Simulation summary

| Compound | Space group | System | Method | low-frequency dielectric constant |
|---|---|---|---|---|
| trigonal BaAg2F6 | P-31m, No. 162 | - | PBEsol+U | 8 |
| monoclinic K2Co3V2O8(OH)2 | C2/m, No. 12 | - | r²SCAN+U and HSE06 | 8 |
| trigonal MnSnTeO6 | P321, No. 150 | - | r²SCAN+U and HSE06 | 11 |
| monoclinic Sr2Al2SiO7 | P2_1, No. 4 | - | r2SCAN meta-GGA | 8 |
| KTaO2 | R3m | - | GGA-PBEsol | 11 |
| Hf3ZrO8 | I-42m | -1% biaxial strain in the (001) plane | r2SCAN meta-GGA | 60 |
| triclinic Li3B7O12 | P-1, No. 2 | - | r2SCAN meta-GGA | 6 |
| monoclinic SrV2O6 | C2/m, No. 12 | - | r²SCAN+D3(BJ) | 23 |